First-principles data

| Crystal | Space group | Functional | Result |
|---|---|---|---|
| Sc₆Al₂BO | Fm-3m, #225 | DFT (PBEsol) | volume of the conventional unit cell (40 atoms) 711.8 Å³ |
| Mg₂AsN₃ | Cmc2₁, #36 | vdW-DF3-opt1 | volume of the conventional unit cell 292.9 Å³; number of formula units Z 4 |
| CoCu intermetallic | P4/nmm, #129 | DFT (PBE) | volume of the conventional unit cell 45.89 Å³; number of atoms in the cell 4 |
| VIr₅ intermetallic | Amm2, #38 | SevenNet-0 (machine-learned potential) | volume of the conventional unit cell (12 atoms) 171.1 Å³ |
| cubic PbZrO₃ | - | vdW-DF-C09 | volume of the conventional unit cell 71.74 Å³; number of formula units Z 1; volume per atom 14.35 Å³ |
| ScCuZnAl | F-43m | HSE12 | volume of the conventional unit cell (16 atoms) 249.4 Å³ |
| Heusler Fe₂TiSn | Fm-3m, #225 | r2SCAN meta-GGA | volume of the conventional unit cell 230.7 Å³; number of atoms in the cell 16 |
| WMo₃Te₅Se₃ | Pm, #6 | r2SCAN+rVV10 | volume of the conventional unit cell 289.3 Å³; number of atoms in the cell 12 |